DFT results

1. Cd3Se2Br2 [P-4m2, No. 115]: an optimally tuned hybrid (PBE-based) optimally tuned short-range exact-exchange fraction 46.0 %, position variance ⟨r²⟩ − ⟨r⟩² of the tuning Wannier function 1.73 Å²
2. Cd3O2S [Cmc21, No. 36]: an optimally tuned hybrid (PBE-based) optimally tuned short-range exact-exchange fraction 30.0 %, position variance ⟨r²⟩ − ⟨r⟩² of the tuning Wannier function 2.74 Å²
3. tin(II) monofluorophosphate [P21/c, No. 14]: an optimally tuned hybrid (PBE-based) optimally tuned short-range exact-exchange fraction 50.0 %, position variance ⟨r²⟩ − ⟨r⟩² of the tuning Wannier function 2.23 Å²
4. trigonal yttrium oxyfluoride: an optimally tuned hybrid (PBE-based) optimally tuned short-range exact-exchange fraction 27.5 %, position variance ⟨r²⟩ − ⟨r⟩² of the tuning Wannier function 2.36 Å²
5. WS4 [C2]: an optimally tuned hybrid (PBE-based) optimally tuned short-range exact-exchange fraction 9.0 %, position variance ⟨r²⟩ − ⟨r⟩² of the tuning Wannier function 4.16 Å²
6. cubic barium tin oxide [Pm-3m, No. 221]: an optimally tuned hybrid (PBE-based) optimally tuned short-range exact-exchange fraction 24.8 %, position variance ⟨r²⟩ − ⟨r⟩² of the tuning Wannier function 1.61 Å²
7. barium tin oxide BaSn2O3 [R-3m, No. 166]: an optimally tuned hybrid (PBE-based) optimally tuned short-range exact-exchange fraction 37.2 %, position variance ⟨r²⟩ − ⟨r⟩² of the tuning Wannier function 3.97 Å²
8. potassium tantalum oxide [Pm-3m, No. 221]: an optimally tuned hybrid (PBE-based) optimally tuned short-range exact-exchange fraction 24.2 %, position variance ⟨r²⟩ − ⟨r⟩² of the tuning Wannier function 1.22 Å²
9. Y2ScH3Te3 [P-62m, No. 189]: an optimally tuned hybrid (PBE-based) optimally tuned short-range exact-exchange fraction 29.4 %, position variance ⟨r²⟩ − ⟨r⟩² of the tuning Wannier function 3.39 Å²
10. sodium tin nitride NaSnN [P63mc, No. 186]: an optimally tuned hybrid (PBE-based) optimally tuned short-range exact-exchange fraction 13.3 %, position variance ⟨r²⟩ − ⟨r⟩² of the tuning Wannier function 3.34 Å²
11. calcium cadmium tin oxide CaCdSn2O6 [R3, No. 146]: an optimally tuned hybrid (PBE-based) optimally tuned short-range exact-exchange fraction 24.7 %, position variance ⟨r²⟩ − ⟨r⟩² of the tuning Wannier function 1.00 Å²
12. tantalum nickel sulfide Ta2Ni3S8 [Pbam, No. 55]: an optimally tuned hybrid (PBE-based) optimally tuned short-range exact-exchange fraction 20.2 %, position variance ⟨r²⟩ − ⟨r⟩² of the tuning Wannier function 2.39 Å²